Calculated properties

HSE06 hybrid DFT run on alpha-Al2O3, complex formed by Hf on the Al site and Ca on the Al site finished: net magnetic moment of the defect with charge +2 = 2 Bohr magnetons, net magnetic moment of the defect with charge +1 = 1 Bohr magnetons, net magnetic moment of the defect with charge 0 = 0 Bohr magnetons, net magnetic moment of the defect with charge -1 = 1 Bohr magnetons, net magnetic moment of the defect with charge -2 = 0 Bohr magnetons
HSE06 hybrid DFT run on magnesium oxide (MgO), complex formed by Sc on the Mg site and Al on the Mg site finished: net magnetic moment of the defect with charge +2 = 0 Bohr magnetons, net magnetic moment of the defect with charge +1 = 1 Bohr magnetons
HSE06 hybrid DFT run on rutile SnO2 in P42/mnm, complex formed by Zn on the Sn site and In on the Sn site finished: net magnetic moment of the defect with charge -2 = 1 Bohr magnetons, net magnetic moment of the defect with charge -3 = 0 Bohr magnetons
HSE06 hybrid DFT run on gallium arsenide (GaAs), complex formed by Si on the As site and C on the As site finished: net magnetic moment of the defect with charge -2 = 0 Bohr magnetons
HSE06 hybrid DFT run on h-BN in P63/mmc, complex formed by a B vacancy and Mg on the B site (remark: Mg_B–v_B(0) can rearrange into a lower defect; Mg_B–v_B(0) has rearranged away from the named sites; Mg_B–v_B can rearrange into a lower defect) finished: net magnetic moment of the defect with charge 0 = 2 Bohr magnetons
HSE06 hybrid DFT run on β-Ga2O3, complex formed by Zr on the Ga site and Be on the Ga site finished: net magnetic moment of the defect with charge +1 = 1 Bohr magnetons, net magnetic moment of the defect with charge 0 = 0 Bohr magnetons
HSE06 hybrid DFT run on hafnium zirconium oxide (HfZrO4) in Pc, complex formed by an O interstitial and F on the O site, an ordered alloy (remark: the host may rearrange around F_O–O_i(-3)) finished: net magnetic moment of the defect with charge -3 = 0 Bohr magnetons
HSE06 hybrid DFT run on aluminum nitride (AlN), complex formed by Zr on the Al site and O on the N site finished: net magnetic moment of the defect with charge +2 = 0 Bohr magnetons, net magnetic moment of the defect with charge +1 = 1 Bohr magnetons, net magnetic moment of the defect with charge -1 = 1 Bohr magnetons, net magnetic moment of the defect with charge -2 = 0 Bohr magnetons
HSE06 hybrid DFT run on wurtzite GaN in P63mc, Be on Ga's site next to Cd on Ga's site finished: net magnetic moment of the defect with charge -1 = 1 Bohr magnetons, net magnetic moment of the defect with charge -2 = 0 Bohr magnetons
HSE06 hybrid DFT run on 4H-SiC in P63mc, complex formed by an O interstitial defect and S on the C site (remark: S_C–O_i(+2) is lower with its parts further apart) finished: net magnetic moment of the defect with charge +2 = 0 Bohr magnetons
HSE06 hybrid DFT run on InGaZnO4 in P2/m, N on O's site next to a vacancy of Ga, an ordered alloy (remark: the host may rearrange around N_O–v_Ga(+1)) finished: net magnetic moment of the defect with charge +1 = 1 Bohr magnetons
HSE06 hybrid DFT run on α-quartz SiO2, complex formed by a F interstitial defect and Sn on the Si site (remark: Sn_Si–F_i can rearrange into a lower defect) finished: net magnetic moment of the defect with charge 0 = 1 Bohr magnetons